Computed values

r2SCAN run on orthorhombic Ag1 O9 P3 in C2221, at 300 K finished: median group velocity of heat-carrying phonons = 2.4 km s⁻¹
r²SCAN+rVV10 run on rhombohedral Se4 Sn3 in R-3m, at 300 K finished: κ-weighted median phonon group velocity for transport along the least conductive direction = 0.67 km s⁻¹, median phonon lifetime (heat-carrying modes, minimum-κ direction) = 16 ps
r2SCAN run on tetragonal As1 Ca1 F1 Zn1 in P4/nmm, at 300 K finished: κ-weighted median phonon group velocity for transport along the least conductive direction = 1.9 km s⁻¹, median phonon lifetime (heat-carrying modes, minimum-κ direction) = 26 ps
r²SCAN+rVV10 run on RbMgAuSe2 in Cmme, at 300 K finished: median heat-carrier speed in the most thermally conductive direction = 1.4 km s⁻¹, median lifetime of heat-carrying phonons along the direction of highest thermal conductivity = 1.1 ps
r2SCAN run on monoclinic NaZn(CO3)(OH) in Pc, at 300 K finished: median group velocity of heat-carrying phonons = 2.2 km s⁻¹
r2SCAN run on triclinic As2 O8 Pd3 in P-1, at 600 K finished: κ-weighted median phonon group velocity for transport along the least conductive direction = 1.3 km s⁻¹, median phonon lifetime (heat-carrying modes, minimum-κ direction) = 10 ps
r2SCAN run on SrN in C2/m, at 300 K finished: median group velocity of heat-carrying phonons = 2.5 km s⁻¹
r2SCAN run on triclinic B6 O16 Si2 Sr3 in P-1, at 600 K finished: median heat-carrier speed in the most thermally conductive direction = 2.4 km s⁻¹, median lifetime of heat-carrying phonons along the direction of highest thermal conductivity = 3.6 ps
r2SCAN run on hexagonal ditungsten nitride in P63/mmc, at 600 K finished: κ-weighted median phonon group velocity for transport along the least conductive direction = 1.9 km s⁻¹, median phonon lifetime (heat-carrying modes, minimum-κ direction) = 26 ps
r²SCAN+rVV10 run on rhombohedral K1 Pt2 Se3 in R-3m, at 600 K finished: median heat-carrier speed in the most thermally conductive direction = 1.4 km s⁻¹, median lifetime of heat-carrying phonons along the direction of highest thermal conductivity = 16 ps
r²SCAN+rVV10 run on tetragonal F1 Te1 Y1 in P4/nmm, at 300 K finished: κ-weighted median phonon group velocity for transport along the least conductive direction = 1.4 km s⁻¹, median phonon lifetime (heat-carrying modes, minimum-κ direction) = 2.0 ps
r2SCAN run on tetragonal Bi2 I1 Lu1 O4 in P4/mmm, at 300 K finished: median heat-carrier speed in the most thermally conductive direction = 1.7 km s⁻¹, median lifetime of heat-carrying phonons along the direction of highest thermal conductivity = 8.7 ps
r2SCAN run on BaNb7O9 in P4/mmm, at 300 K finished: median heat-carrier speed in the most thermally conductive direction = 2.1 km s⁻¹, median lifetime of heat-carrying phonons along the direction of highest thermal conductivity = 9.8 ps
r2SCAN run on NaHoS2 in R-3m, at 600 K finished: median heat-carrier speed in the most thermally conductive direction = 1.7 km s⁻¹, median lifetime of heat-carrying phonons along the direction of highest thermal conductivity = 3.8 ps
r2SCAN run on layered perovskite KLaTiO4, at 300 K finished: median heat-carrier speed in the most thermally conductive direction = 2.6 km s⁻¹, median lifetime of heat-carrying phonons along the direction of highest thermal conductivity = 4.0 ps
r²SCAN+rVV10 run on tetragonal Cr1 Cu2 S4 in P-42m, at 300 K finished: κ-weighted median phonon group velocity for transport along the least conductive direction = 1.5 km s⁻¹, median phonon lifetime (heat-carrying modes, minimum-κ direction) = 28 ps
r²SCAN+rVV10 run on 6R-lead iodide in R-3m, at 300 K finished: median heat-carrier speed in the most thermally conductive direction = 0.86 km s⁻¹, median lifetime of heat-carrying phonons along the direction of highest thermal conductivity = 11 ps
r²SCAN+rVV10 run on BiInTe in Pnma, at 300 K finished: median heat-carrier speed in the most thermally conductive direction = 0.95 km s⁻¹, median lifetime of heat-carrying phonons along the direction of highest thermal conductivity = 37 ps
r²SCAN+U run on orthorhombic Co1 Cs2 O3 in Cmce, at 300 K finished: median heat-carrier speed in the most thermally conductive direction = 1.6 km s⁻¹, median lifetime of heat-carrying phonons along the direction of highest thermal conductivity = 5.4 ps
r2SCAN run on CaAl2Se2S2 in Cccm, at 600 K finished: median heat-carrier speed in the most thermally conductive direction = 2.0 km s⁻¹, median lifetime of heat-carrying phonons along the direction of highest thermal conductivity = 1.6 ps
r2SCAN run on GdCuO3 in Pnma, at 600 K finished: κ-weighted median phonon group velocity for transport along the least conductive direction = 1.8 km s⁻¹, median phonon lifetime (heat-carrying modes, minimum-κ direction) = 9.2 ps
r2SCAN run on tetragonal Cl1 H1 Yb1 in P4/nmm, at 300 K finished: κ-weighted median phonon group velocity for transport along the least conductive direction = 1.4 km s⁻¹, median phonon lifetime (heat-carrying modes, minimum-κ direction) = 13 ps
r2SCAN run on Ba2CdB6O12 in R-3, at 300 K finished: median group velocity of heat-carrying phonons = 2.7 km s⁻¹
r²SCAN+rVV10 run on NiS6F2 in C2/m, at 300 K finished: median heat-carrier speed in the most thermally conductive direction = 2.6 km s⁻¹, median lifetime of heat-carrying phonons along the direction of highest thermal conductivity = 2.0 ps